Calculated properties

OSe3Te [P1, No. 1], biaxial ε_∥ = +1%, (010) plane by GGA-PBEsol → minimum optical phonon frequency ω_min at the Γ point (imaginary modes negative) 35.70 cm-1